DFT results

When P-3m1 Sc2C(01-11) on F-43m SiGe(110) is calculated with r²SCAN+rVV10 with HSE06 band edges (remark: this method failed a lab check: a barrier's change between two metals on one substrate), the n-type barrier height is 0.55 eV and the p-type barrier height is 0.46 eV. When the interface between TiAl3 and diamond(111) is calculated with r²SCAN with HSE06 band edges (remark: this method failed its lab check), the n-type barrier height is 4.24 eV and the p-type barrier height is 1.06 eV.